compound	symmetry	theory	result
KCr₃S₅	C2/m, #12	r²SCAN	cell volume (Z = 4) 690.8 Å³
Rb3BiSe4	I-43m	vdW-DF2	cell volume (Z = 2) 624.5 Å³
TaPt₂S₃Se₃	Cm, #8	r2SCAN+D3(BJ)	cell volume (18 atoms) 370.6 Å³; volume per atom 20.59 Å³
chalcopyrite ZnSiAs2	I-42d	GGA-PBEsol	cell volume (16 atoms) 342.0 Å³